{"formula": "cubic Rb₂AgScCl₆", "sg": "No. 225", "xc": "r²SCAN+rVV10 with independent particles and HSE06's gap, at long wavelengths", "long-wave birefringence by independent particles": 0.000, "long-wave refractive index by independent particles": 1.76}
{"formula": "trigonal Y₂SeI₂", "sg": "No. 164", "xc": "r²SCAN+rVV10, for the best-conducting or the mean polarisation", "energy of the lowest plasmon for the best-conducting or the mean polarisation [eV]": 16.40}
{"formula": "TlLaBrCl3", "sg": "Pmc21", "xc": "HSE06", "theoretical least direct gap [eV]": 4.47}
{"formula": "cubic Ti₃In", "sg": "No. 223", "xc": "anisotropic Eliashberg theory in r²SCAN", "superconducting temperature by anisotropic Eliashberg theory in r2SCAN [K]": 3.1}